r²SCAN predicts that interstitial Br in Co8Ga (I4/mmm) (remark: with the framework broken) has a binding energy of one added Br atom of -6.56 eV.